AgNiMo2O8 in C2/c by DFT-r2SCAN -> total spin moment 0.00 μB/formula unit
tetragonal PaGeSe in I4/mmm, tetragonal by DFT-r2SCAN -> total spin moment 0.00 μB/formula unit
LuFeGe2 in Cmcm by DFT-PBEsol -> total spin moment 0.00 μB/formula unit
triclinic CuC2N2S2 in P-1, triclinic by rVV10+SOC -> total spin moment 0.00 μB/formula unit
cubic ReCo2Si in Fm-3m, cubic by WC (remark: another spin order may be lower) -> total spin moment 2.71 μB/formula unit
cubic ZrSn in Fm-3m, cubic by r²SCAN+rVV10 -> total spin moment 0.00 μB/formula unit
Li2HfTeO6 in R3 by r²SCAN+rVV10 -> total spin moment 0.00 μB/formula unit
CoCO3 in R-3c by r²SCAN+U -> total spin moment 0.00 μB/formula unit
tetragonal La3ScSb2 in P-4m2, tetragonal by DFT-r2SCAN (remark: the magnetic order is undecided) -> total spin moment 0.77 μB/formula unit
ZnGa3ON3 in P1 by DFT-r2SCAN -> total spin moment 0.00 μB/formula unit
orthorhombic Ba2Nb2TeO10 in Pbca, orthorhombic by r²SCANh -> total spin moment 0.00 μB/formula unit
Sr2FeN2 in C2/m by DFT-r2SCAN -> total spin moment 0.00 μB/formula unit
NbMoCo4 in F-43m by DFT-PBEsol (remark: doubtful: differences from other cells or methods may come from unequal k-meshes, smearings or other settings; another spin order may be lower) -> total spin moment 1.86 μB/formula unit
Na2Ti4Nb4VN11 in R-3m by DFT-r2SCAN (remark: the magnetic order is undecided) -> total spin moment 0.00 μB/formula unit
orthorhombic Be2GeSiN4 in Pmn21, orthorhombic by DFT-HSE06 -> total spin moment 0.00 μB/formula unit
orthorhombic KCoO2 in Pna21, orthorhombic by r²SCAN+U -> total spin moment 0.00 μB/formula unit